Ti2Ni2GeSi in Pmn21; LDA; volume of the unit cell: 154.0 Å³; number of atoms in the cell: 12